Calculated properties

r²SCAN+rVV10 predicts that the NaEu(C₂O₄)(SO₃)·3H₂O (110) surface (space group No. 2) (O (out of OH₂) termination above H, OS, O, 2 H (out of OH₂) and H) has a WF of 5.34 eV.